First-principles data

At the r2SCAN level, Hf3NiC (space group Cmcm) shows a distance to the convex hull of 10 meV/atom, an E_coh of 6.93 eV atom⁻¹, a DOS at the Fermi level of 0.62 per eV per atom, a band value of the electronic specific heat coefficient of 7.25 mJ/(mol K²), a mass density of 12.56 g/cc and an E_form (SOC) of -0.660 eV atom⁻¹.
At the PBEsol+DMFT level, the (100) surface plane of Ta-Co-Al compound TaCo2Al5 (space group I4/mmm, no. 139) (5.8 Å film) shows a Sommerfeld parameter γ of 31.008 mJ/(mol K²).
According to r2SCAN, Ca3Pt4Ga7 (space group C2/m) has a distance to the convex hull of 41 meV/atom, an E_coh of 4.32 eV atom⁻¹, a DOS at the Fermi level of 0.34 per eV per atom, a band value of the electronic specific heat coefficient of 11.1 mJ/(mol K²), a mass density of 8.91 g/cc and an E_form (SOC) of -0.811 eV atom⁻¹.
At the r²SCAN+rVV10 level, sodium gadolinium selenide (NaGdSe2) (space group R-3m, no. 166) shows a vibrational entropy at 50 K of 18.0 J/(mol K), a vibrational entropy at 100 K of 57.6 J/(mol K), a vibrational entropy at 200 K of 116.4 J/(mol K), a vibrational entropy at 298 K of 154.4 J/(mol K), a vibrational entropy at 600 K of 222.8 J/(mol K) and a vibrational entropy at 1000 K of 273.6 J/(mol K).
At the r2SCAN level, the Cu-In-Ga compound Cu4InGa (space group F-43m, no. 216) shows a distance to the convex hull of 87 meV/atom, an E_coh of 3.47 eV atom⁻¹, a DOS at the Fermi level of 0.23 per eV per atom, a band value of the electronic specific heat coefficient of 3.30 mJ/(mol K²) and a mass density of 8.78 g/cc.
At the r2SCAN level, the La-Ru-Ag compound La3Ru2Ag (space group P4/mmm, no. 123) shows a distance to the convex hull of 58 meV/atom, an E_coh of 4.76 eV atom⁻¹, a DOS at the Fermi level of 0.41 per eV per atom, a band value of the electronic specific heat coefficient of 5.82 mJ/(mol K²) and a mass density of 8.33 g/cc.
At the PBEsol level, silver selenide (Ag2Se) (space group Pnma, no. 62) shows a min. optical phonon freq. at Γ (imag. as negative) of 30.96 cm⁻¹, an αV/3 (300 K) of 20.04 ×10⁻⁶ K⁻¹, a Grüneisen γ(300 K) of 2.284, an isobaric heat capacity Cp at T = 300 K of 76.26 J/(mol K) and a S(298.15 K) of 140.43 J/(mol K). As measured, Ag2Se (P212121) has a heat capacity of 83.68 J/(mol K) (298 K) and a standard entropy of 150.3 J/(mol K) (298 K). As measured, Ag2Se (α, orthorhombic, P212121) has a linear thermal expansion coefficient of 35.4 10⁻⁶/K (298 K).
At the PBEsol+DMFT level, the Sr-Rh-Ga compound SrRh3Ga2 (space group P6/mmm, no. 191) shows a Sommerfeld parameter γ of 7.476 mJ/(mol K²).
At the PBEsol+DMFT level, W3NbCN3 (space group P3m1, no. 156) shows a Sommerfeld parameter γ of 7.320 mJ/(mol K²).
At the r2SCAN level, zirconium cobalt germanide (Zr6CoGe2) (space group P-62m, no. 189) shows a distance to the convex hull of 47 meV/atom, an E_coh of 5.74 eV atom⁻¹, a DOS at the Fermi level of 1.13 per eV per atom, a band value of the electronic specific heat coefficient of 23.85 mJ/(mol K²) and a mass density of 7.08 g/cc.
At the r2SCAN level, Cu2Ba2P2Te2O13 (space group C2/c, no. 15) shows a vibrational entropy at 50 K of 50 J/(mol K), a vibrational entropy at 100 K of 149 J/(mol K), a vibrational entropy at 200 K of 323 J/(mol K), a vibrational entropy at 298 K of 462 J/(mol K), a vibrational entropy at 600 K of 766 J/(mol K) and a vibrational entropy at 1000 K of 1016 J/(mol K).
According to PET-OMAD-S (machine-learned potential), half-Heusler SnPtTi has an αV/3 (300 K) of 7.671 ×10⁻⁶ K⁻¹, a Grüneisen γ(300 K) of 1.644, an isobaric heat capacity Cp at T = 300 K of 71.34 J/(mol K) and a S(298.15 K) of 101.70 J/(mol K).
At the r²SCAN+rVV10, harmonic, at constant volume level, calcium hafnium antimonide (CaHfSb2) (space group R-3m, no. 166) shows a CV(298 K) from r2SCAN harmonic phonons of 96.4 J/(mol K).
According to r2SCAN, Y2Sc3Pd4Si6 (space group Immm) has a distance to the convex hull of 40 meV/atom, an E_coh of 5.28 eV atom⁻¹, a DOS at the Fermi level of 0.29 per eV per atom, a band value of the electronic specific heat coefficient of 10.1 mJ/(mol K²) and a mass density of 5.70 g/cc.
At the PBEsol+DMFT level, A15 Nb3Sb (at 4 GPa) shows a Sommerfeld parameter γ of 3.964 mJ/(mol K²). Experiment gives Nb3Sb (A15, Pm-3n) at ambient pressure a Sommerfeld coefficient of 4.4 mJ/(mol K²) (heat capacity).
At the r2SCAN level, rubidium tantalum oxide (Rb3TaO4) (space group Pnma, no. 62) shows a heat capacity at 50 K and constant volume of 76.8 J/(mol K), a heat capacity at 100 K and constant volume of 120.0 J/(mol K), a heat capacity at 200 K and constant volume of 153.6 J/(mol K), a heat capacity at 298 K and constant volume of 169.6 J/(mol K), a heat capacity at 600 K and constant volume of 189.6 J/(mol K) and a heat capacity at 1000 K and constant volume of 195.2 J/(mol K).
According to r2SCAN, the Ba-Pd-Zn compound BaPd2Zn3 (space group Cmcm, no. 63) has a distance to the convex hull of 0.0 meV/atom, an E_coh of 2.97 eV atom⁻¹, a DOS at the Fermi level of 0.50 per eV per atom, a band value of the electronic specific heat coefficient of 7.02 mJ/(mol K²) and a mass density of 7.59 g/cc.
At the r2SCAN level, the Sc-Cu-In compound Sc12CuIn3 (space group P4/mmm, no. 123) shows a distance to the convex hull of 71 meV/atom, an E_coh of 3.97 eV atom⁻¹, a DOS at the Fermi level of 0.74 per eV per atom, a band value of the electronic specific heat coefficient of 28.0 mJ/(mol K²) and a mass density of 4.38 g/cc.
According to r2SCAN, Zr2Ti3Ir (space group P63/mmc) has a distance to the convex hull of 13 meV/atom, an E_coh of 5.89 eV atom⁻¹, a DOS at the Fermi level of 1.01 per eV per atom, a band value of the electronic specific heat coefficient of 14.28 mJ/(mol K²), a mass density of 7.82 g/cc and an E_form (SOC) of -0.465 eV atom⁻¹.
According to r2SCAN, Ba2SrF8 (space group C2/m) has a heat capacity at 50 K and constant volume of 69 J/(mol K), a heat capacity at 100 K and constant volume of 158 J/(mol K), a heat capacity at 200 K and constant volume of 231 J/(mol K), a heat capacity at 298 K and constant volume of 253 J/(mol K), a heat capacity at 600 K and constant volume of 268 J/(mol K) and a heat capacity at 1000 K and constant volume of 273 J/(mol K).
At the r2SCAN level, Mg3Pd2Hg3 (space group P-62m) shows a distance to the convex hull of 0.0 meV/atom, an E_coh of 2.27 eV atom⁻¹, a DOS at the Fermi level of 0.24 per eV per atom, a band value of the electronic specific heat coefficient of 4.48 mJ/(mol K²), a mass density of 9.83 g/cc and an E_form (SOC) of -0.452 eV atom⁻¹.
According to r2SCAN, magnesium tantalum nitride (MgTa2N3) (space group P6_3/mcm, no. 193) has a distance to the convex hull of 0.0 meV/atom, an E_coh of 6.74 eV atom⁻¹, a DOS at the Fermi level of 0.004 per eV per atom, a band value of the electronic specific heat coefficient of 0.06 mJ/(mol K²), a mass density of 11.6 g/cc and an E_form (SOC) of -1.398 eV atom⁻¹.
At the r2SCAN level, the Ti-Ga-Al compound Ti2GaAl5 (space group Pbam, no. 55) shows a distance to the convex hull of 40 meV/atom, an E_coh of 4.17 eV atom⁻¹, a DOS at the Fermi level of 0.54 per eV per atom, a band value of the electronic specific heat coefficient of 10.08 mJ/(mol K²) and a mass density of 4.05 g/cc.
At the r2SCAN level, molybdenum phosphide (MoP) (space group P-6m2, no. 187) shows an αV/3 (300 K) of 5.449 ×10⁻⁶ K⁻¹, a Grüneisen γ(300 K) of 1.504, an isobaric heat capacity Cp at T = 300 K of 42.96 J/(mol K) and a S(298.15 K) of 41.38 J/(mol K).
At the PBEsol+DMFT level, LaTiP2 (space group R-3m) shows a Sommerfeld parameter γ of 6.204 mJ/(mol K²).
According to r2SCAN, Al2AuCu2PtSc2 (space group P-4m2, no. 115) has a distance to the convex hull of 70 meV/atom, an E_coh of 4.73 eV atom⁻¹, a DOS at the Fermi level of 0.47 per eV per atom, a band value of the electronic specific heat coefficient of 8.96 mJ/(mol K²), a mass density of 8.73 g/cc and an E_form (SOC) of -0.722 eV atom⁻¹.
According to r²SCAN+rVV10, Al2Cu2Te3Se (space group C2, no. 5) has a heat capacity at 50 K and constant volume of 71.2 J/(mol K), a heat capacity at 100 K and constant volume of 128.0 J/(mol K), a heat capacity at 200 K and constant volume of 172.8 J/(mol K), a heat capacity at 298 K and constant volume of 186.4 J/(mol K), a heat capacity at 600 K and constant volume of 196.0 J/(mol K) and a heat capacity at 1000 K and constant volume of 198.4 J/(mol K).
At the PBEsol+DMFT level, the (110) surface of Hf4Pd (space group I4/mmm) (4.5 Å film) shows a Sommerfeld parameter γ of 10.740 mJ/(mol K²).
According to r2SCAN, the Ag-Au-Bi compound Ag2Au2Bi (space group C2/m, no. 12) has a distance to the convex hull of 105 meV/atom, an E_coh of 2.93 eV atom⁻¹, a DOS at the Fermi level of 0.25 per eV per atom, a band value of the electronic specific heat coefficient of 2.90 mJ/(mol K²), a mass density of 13.71 g/cc and an E_form (SOC) of 0.075 eV atom⁻¹.
At the r2SCAN level, Sc6Ge2P3Se (space group C2/m, no. 12) shows a distance to the convex hull of 70 meV/atom, an E_coh of 5.14 eV atom⁻¹, a DOS at the Fermi level of 0.26 per eV per atom, a band value of the electronic specific heat coefficient of 7.4 mJ/(mol K²) and a mass density of 4.11 g/cc.
At the r²SCAN+rVV10, harmonic level, In4SbTe3 (space group I4/mmm) shows a first phonon band gap edge ratio from r2SCAN (upper/lower, 1 when there is no gap) of 1, a DFT-r2SCAN zero point energy of 16.1 meV/atom and a lattice vibrational entropy (r2SCAN, T = 298 K) of 386.4 J/(mol K).
According to r²SCAN+U, chromium oxide trifluoride (CrOF3) (space group P4_1, no. 76) has a vibrational entropy at 50 K of 8.5 J/(mol K), a vibrational entropy at 100 K of 29.0 J/(mol K), a vibrational entropy at 200 K of 71.5 J/(mol K), a vibrational entropy at 298 K of 106.0 J/(mol K), a vibrational entropy at 600 K of 180.0 J/(mol K) and a vibrational entropy at 1000 K of 240.5 J/(mol K).